Calculated properties

r²SCAN predicts that Cr<sub>2</sub>CaSr<sub>2</sub>O<sub>5</sub> (space group Immm) has a volume of the unit cell of 273.6 Å³, a number of formula units Z of 2 and a volume per atom of 13.68 Å³. GGA-PBEsol predicts that Sn<sub>2</sub>Hg<sub>2</sub>Ba (space group I4/mmm) has a volume of the conventional unit cell of 290.2 Å³ and a number of formula units Z of 2. r²SCAN+D3(BJ) predicts that TaZr<sub>2</sub>Te<sub>6</sub> (space group C2/m) has a unit cell volume (18 atoms) of 543.3 Å³. HSE predicts that magnesium cyanamide (MgCN<sub>2</sub>) (space group Pnma) has a cell volume (Z = 4) of 169.8 Å³. r²SCAN+rVV10 predicts that ScLiS<sub>2</sub> (space group P6<sub>3</sub>mc) has a unit cell volume of 154.8 Å³ and a number of formula units Z of 2. r²SCAN gives BiTi<sub>2</sub> (space group I4/mmm) a volume of the unit cell of 258.6 Å³ and a number of formula units Z of 4. r²SCAN+rVV10 predicts that Ge<sub>4</sub>Te<sub>3</sub>Se (space group P2/c) has a unit-cell volume (16 atoms) of 413.9 Å³. r²SCAN predicts that ZnHg<sub>2</sub>CdS<sub>4</sub> (space group Fmm2) has a volume of the conventional unit cell (32 atoms) of 772.3 Å³. HSE predicts that Ga3AlSb3N (space group Pmm2) has a conventional cell volume (8 atoms) of 183.8 Å³. r²SCAN gives BiHoRa<sub>2</sub>O<sub>6</sub> (space group Fm-3m) a unit cell volume (40 atoms) of 650.0 Å³. GGA-PBEsol predicts that 2H-SiGe has a unit cell volume of 84.85 Å³ and a number of atoms in the cell of 4. MACE-MPA-0 (machine-learned potential) predicts that In<sub>2</sub>Co (space group I4/mcm) has a unit cell volume (12 atoms) of 227.4 Å³. GGA-PBE gives Al<sub>5</sub>Ru (space group R-3c) a unit cell volume (hexagonal axes) of 539.8 Å³ and a number of atoms in the cell of 36. GGA-PBE gives MgBa<sub>2</sub>B<sub>6</sub>O<sub>12</sub> (space group R-3) a unit cell volume (hexagonal axes, Z = 3) of 755.9 Å³. r²SCAN gives HfSb (space group P213) a volume of the unit cell (8 atoms) of 176.6 Å³ and a volume per atom of 22.08 Å³. PET-OMat-S+D3(BJ) (machine-learned potential) gives rhombohedral Bi2Se3 (space group R-3m) a cell volume V (hexagonal axes) of 425.2 Å³ and a number of formula units Z of 3.